Simulation summary

MgB<sub>4</sub>O<sub>7</sub> (Cmcm), (100) facet, outermost layer O, subsurface B, from the bulk band edges by HSE06 hybrid DFT → surface ionization energy 11.14 eV
C10H8O6Zn (C2/c), (010) surface, ending in 2 H over 2 O, from the bulk band edges by r2SCAN+rVV10 → surface ionization energy 5.97 eV
Sc2TeS2 (Immm), (011) surface by r2SCAN+rVV10 → surface ionization energy 5.76 eV
Pr<sub>3</sub>NS<sub>3</sub> (Pnma), (101) facet, outermost layer half a plane of S, subsurface half a plane of S and Pr, from the bulk band edges by r2SCAN meta-GGA (remark: 4f levels left out) → surface ionization energy 5.25 eV
La<sub>2</sub>O<sub>2</sub>(SO<sub>4</sub>) (C2/c), (20-1) facet, outermost layer 2 O, subsurface O, from the bulk band edges by HSE06 hybrid DFT → surface ionization energy 7.24 eV
Pb3SnTe4 (Pm-3m), (210) surface, ending in Pb2Te2 over PbSnTe2, from the bulk band edges by r2SCAN+rVV10 → surface ionization energy 3.92 eV
Zr<sub>2</sub>N<sub>2</sub>Se (P6<sub>3</sub>/mmc), (10-12) facet, outermost layer Zr, subsurface N, from the bulk band edges by HSE06 hybrid DFT → surface ionization energy 4.26 eV
Al<sub>5</sub>C<sub>3</sub>N (P6<sub>3</sub>mc), (10-10) facet, outermost layer Al<sub>3</sub>CN, subsurface Al<sub>4</sub>C<sub>4</sub>, from the bulk band edges by HSE06 hybrid DFT → surface ionization energy 4.49 eV
Ca<sub>3</sub>Bi<sub>2</sub>Te<sub>6</sub> (calcium bismuth telluride) (R-3m), (0001) facet by r2SCAN meta-GGA → surface ionization energy 5.82 eV
TaVO<sub>4</sub> (tantalum vanadium oxide) (P2/c), (001) facet, outermost layer 2 O, subsurface TaV, from the bulk band edges by r2SCAN+U → surface ionization energy 5.92 eV
CsRbGdLuO<sub>4</sub> (P2/m), (001) facet by r2SCAN+rVV10 → surface ionization energy 1.60 eV
CrOF (Pmmn), (001) facet, outermost layer F, subsurface Cr, from the bulk band edges by HSE06 hybrid DFT → surface ionization energy 8.45 eV
Ba2MnTeO6 (Fm-3m), (111) surface, ending in half a plane of Mn over BaO3, from the bulk band edges by r2SCAN+U → surface ionization energy 3.42 eV
HfTi<sub>2</sub>Ni<sub>4</sub>Sb<sub>4</sub> (hafnium titanium nickel antimonide) (I-42m), (110) facet, outermost layer HfNi<sub>2</sub>Sb<sub>2</sub>, subsurface Ni, from the bulk band edges by r2SCAN meta-GGA → surface ionization energy 4.67 eV
MgS (magnesium sulfide) (R3m), (01-12) facet, outermost layer half a plane of Mg, subsurface S, Mg and S, from the bulk band edges by HSE06 hybrid DFT → surface ionization energy 7.24 eV
La<sub>5</sub>MnOs<sub>3</sub>O<sub>16</sub> (lanthanum manganese osmium oxide) (P-1), (112) facet, outermost layer half a plane of O, subsurface O, from the bulk band edges by r2SCAN+U → surface ionization energy 4.99 eV
Pb2Sn4S3Se3 (P-3m1), (10-10) surface, 3.6 Å film by DFT (PBEsol) → surface ionization energy 4.67 eV
C<sub>13</sub>H<sub>14</sub>Cl<sub>2</sub>N<sub>2</sub>Zn (P2<sub>1</sub>/m), (001) facet, outermost layer Cl, subsurface 2 H, from the bulk band edges by HSE06 hybrid DFT → surface ionization energy 7.76 eV